Computed values

According to r2SCAN+D4, Al₄BaSe₇ (space group Pc) has a formation energy from the elements of -1.29 eV per atom. At the BEEF-vdW level, Zn₂CaN₂ (space group P3̄m1) shows a formation energy from the elements of -0.35 eV per atom. According to r2SCAN meta-GGA, Mo₆W₅Ta (space group Immm) has a formation energy from the elements of -0.06 eV per atom. According to PBEsol+D3, Cu2ZnO3 (space group P-3m1) (remark: doubtful: it includes the strain energy of another functional's geometry) has a formation energy from the elements of -0.71 eV per atom. At the r2SCAN meta-GGA level, RaZnAm2S5 (space group I4/mcm) shows a formation energy from the elements of -1.82 eV per atom. According to optB88-vdW, RbClF₆ (space group R3̄m) has a formation energy from the elements of -1.45 eV per atom. At the r2SCAN meta-GGA level, Ba2La3Si7 (space group P-62m) shows a formation energy from the elements of -0.67 eV per atom. At the r2SCAN+rVV10 level, SiO(SeO3) (space group Pnma) shows a formation energy from the elements of -1.82 eV per atom. At the r2SCAN+rVV10 level, C26H18Br2N2Ni (space group P-1) shows a formation energy from the elements of 0.04 eV per atom. According to DFT-LDA, NiCoPd₂Ge₂ (space group P4̄m2) (remark: doubtful: it includes the strain energy of another functional's geometry) has a formation energy from the elements of -0.44 eV per atom. According to DFT (PBEsol), delafossite AgInO2 (space group R-3m) has a formation energy from the elements of -1.11 eV per atom. According to r2SCAN meta-GGA, ZrTi3CrMn3Fe4 (space group R3m) has a formation energy from the elements of -0.12 eV per atom.